Calculated properties

DFT (r2SCAN) predicts that tetragonal CrMnCuAu (#119) has a states at the Fermi level per eV per atom of its element (Cr 3d) of 0.43, a states at the Fermi level per eV per atom of its element (Mn 3d) of 0.33, a states at the Fermi level per eV per atom of its element (Cu 3d) of 0.093 and a states at the Fermi level per eV per atom of its element (Au 5d) of 0.060.
DFT (r2SCAN) predicts that monoclinic Tm5Ir2 (#15) has a states at the Fermi level per eV per atom of its element (Tm 5d) of 0.85 and a states at the Fermi level per eV per atom of its element (Ir 5d) of 0.17.
DFT (r2SCAN) predicts that Mg2Pd3Zn (Cmmm) has a states at the Fermi level per eV per atom of its element (Pd 4d) of 0.10 and a states at the Fermi level per eV per atom of its element (Zn 3d) of 0.006.
r2SCAN+rVV10 predicts that rhombohedral Sb4Te3 (#166) has a states at the Fermi level per eV per atom of its element (Sb 5s) of 0.002, a states at the Fermi level per eV per atom of its element (Sb 5p) of 0.034, a states at the Fermi level per eV per atom of its element (Te 5s) of 0.003 and a states at the Fermi level per eV per atom of its element (Te 5p) of 0.017.
DFT (r2SCAN) predicts that orthorhombic Cr2IrB2 (#63) has a states at the Fermi level per eV per atom of its element (Cr 3d) of 0.59, a states at the Fermi level per eV per atom of its element (Ir 5d) of 0.48 and a states at the Fermi level per eV per atom of its element (B 2p) of 0.073.
DFT (r2SCAN) predicts that monoclinic V2RhPd8 (#12) has a states at the Fermi level per eV per atom of its element (V 3d) of 1.16, a states at the Fermi level per eV per atom of its element (Rh 4d) of 1.44 and a states at the Fermi level per eV per atom of its element (Pd 4d) of 0.46.
DFT (r2SCAN) predicts that tetragonal FeCo3 (#139) has a states at the Fermi level per eV per atom of its element (Fe 3d) of 0.39 and a states at the Fermi level per eV per atom of its element (Co 3d) of 0.52.
r2SCAN+rVV10 gives rhombohedral La8Bi3AsTe4 (#166) a states at the Fermi level per eV per atom of its element (La 5d) of 0.68, a states at the Fermi level per eV per atom of its element (La 4f) of 0.13, a states at the Fermi level per eV per atom of its element (Bi 6s) of 0.002, a states at the Fermi level per eV per atom of its element (Bi 6p) of 0.095, a states at the Fermi level per eV per atom of its element (As 4s) of 0.003 and a states at the Fermi level per eV per atom of its element (As 4p) of 0.055.